Calculated properties

According to DFT-r2SCAN, TiMnPd$_{14}$ [P4/mmm] has a cell volume (Z = 1) of 238.1 Å³ and a volume per atom of 14.88 Å³.

According to DFT-PBE, SrPbZrHfO$_{6}$ [I$\bar{4}$] has a cell volume (20 atoms) of 284.2 Å³.

At the HSEsol level, CoNi3Pd2 [P3m1] shows a cell volume (6 atoms) of 73.65 Å³.

According to DFT-PBE, PTaO4 [Cmmm] has a cell volume (12 atoms) of 137.0 Å³.

At the DFT-PBEsol level, wurtz-stannite Cu$_{2}$CdSiS$_{4}$ shows a cell volume of 298.4 Å³, a number of atoms in the cell of 16 and a volume per atom of 18.65 Å³.

At the DFT-PBEsol level, Co$_{3}$Pd$_{2}$Ni$_{3}$ [Pmmm] shows a cell volume of 92.48 Å³ and a number of formula units Z of 1.

According to BLYP, rock-salt zirconium monocarbide has a cell volume (8 atoms) of 108.2 Å³.

At the DFT-r2SCAN level, TiSiO$_{4}$ (titanium orthosilicate) [I4$_{1}$/a] shows a cell volume of 212.9 Å³ and a number of formula units Z of 4.

At the DFT-PBE level, cubic indium(III) nitride shows a cell volume (8 atoms) of 128.1 Å³.

At the DFT-r2SCAN level, CaHgPb [P6$_{3}$mc] shows a cell volume (6 atoms) of 167.7 Å³.

According to PET-OMAD-S (machine-learned potential), GaAlAs$_{2}$ [P2/m] has a cell volume of 187.5 Å³ and a number of formula units Z of 2.

According to DFT-PBE, ordered K$_{0.5}$Na$_{0.5}$Au [P4/mmm] has a cell volume (4 atoms) of 107.6 Å³.